First-principles data

When Al1 Mg1 (space group P4/mmm) is calculated with PBEsol, the unit cell volume (Z = 1) is 37.78 Å³.

When As2 Cd1 O2 Y2 Zn1 (space group P$\bar{4}$m2) is calculated with SevenNet-0 (machine-learned potential), the unit cell volume is 150.0 Å³ and the number of atoms in the cell is 8.

We ran PBEsol on AlNbO$_4$ (aluminium niobate) (space group Pmn2$_1$) and found that its conventional cell volume is 157.4 Å³ and its number of formula units Z is 2.

We ran HSE06 on Al1 Ca1 La1 Sn1 (space group Amm2) and found that its cell volume (8 atoms) is 241.7 Å³.

When Ca2 Cu3 Zn1 (space group R$\bar{3}$m) is calculated with SevenNet-0 (machine-learned potential), the unit cell volume (hexagonal axes) is 329.3 Å³ and the number of formula units Z is 3.

When Mg1 P1 Rb1 (space group P4/nmm) is calculated with r2SCAN+rVV10, the unit cell volume (6 atoms) is 157.6 Å³.

We ran PET-OMat-S (machine-learned potential) on IrPtTe6 (space group R-3) and found that its volume of the unit cell (hexagonal axes) is 624.6 Å³ and its number of formula units Z is 3.

When C1 Hf4 N3 (space group R$\bar{3}$m) is calculated with PET-OMat-S (machine-learned potential), the cell volume V (hexagonal axes, Z = 3) is 285.4 Å³.

We ran rev-vdW-DF2 on SrAgSi (space group I-4m2) and found that its cell volume V is 301.3 Å³ and its number of formula units Z is 4.

We ran r²SCAN on Y5Ni2Al3 (space group Cmcm) and found that its unit-cell volume (Z = 4) is 917.6 Å³.

We ran HSE06 on Rb3Li2I5 (space group Immm) and found that its cell volume is 784.5 Å³, its number of atoms in the cell is 20 and its volume per atom is 39.23 Å³.

When Mg6 S5 (space group C2/m) is calculated with r²SCAN, the volume of the conventional unit cell (22 atoms) is 407.7 Å³.

We ran PBE0 on Al2 Ga5 P3 Sb4 (space group R3m) and found that its cell volume (hexagonal axes) is 1054 Å³ and its number of atoms in the cell is 42.

When YGaO3 (space group C2/m) is calculated with PBEsol, the conventional cell volume is 267.8 Å³ and the number of formula units Z is 4.

We ran rev-vdW-DF2 on Re1 S1 Te1 (space group P$\bar{3}$m1) and found that its unit cell volume is 124.6 Å³, its number of atoms in the cell is 6 and its volume per atom is 20.76 Å³.

We ran PET-OMat-S (machine-learned potential) on I5 Na2 Rb3 (space group Immm) and found that its unit cell volume is 870.0 Å³, its number of atoms in the cell is 20 and its volume per atom is 43.50 Å³.

We ran PET-OMat-S (machine-learned potential) on Ag2 Hf1 Se1 Te2 (space group Cmc2$_1$) and found that its volume of the conventional unit cell is 631.4 Å³ and its number of formula units Z is 4.

When B4 Ti3 Zn1 (space group Pmmm) is calculated with r²SCAN, the cell volume (8 atoms) is 80.94 Å³.

We ran PBE on Ba2 Li1 Si3 (space group P6/mmm) and found that its volume of the conventional unit cell is 324.1 Å³ and its number of atoms in the cell is 12.

When Al1 N3 Sc2 (space group P$\bar{3}$m1) is calculated with PET-OMat-S+D3(BJ) (machine-learned potential), the volume of the conventional unit cell (Z = 1) is 61.34 Å³ and the volume per atom is 10.22 Å³.

When calcite-type zinc(II) carbonate is calculated with PBEsol, the volume of the conventional unit cell (hexagonal axes, 30 atoms) is 280.5 Å³.

When Nb7 Ru1 (space group Im$\bar{3}$m) is calculated with PBE, the volume of the conventional unit cell (16 atoms) is 279.0 Å³ and the volume per atom is 17.44 Å³.

We ran r²SCAN on Au1 Fe2 Rh1 (space group C2/m) and found that its cell volume V is 112.3 Å³ and its number of atoms in the cell is 8.

We ran PET-OMAD-S+D3(BJ) (machine-learned potential) on Cl2 Nb1 S2 (space group C2/m) and found that its volume of the unit cell (20 atoms) is 395.1 Å³.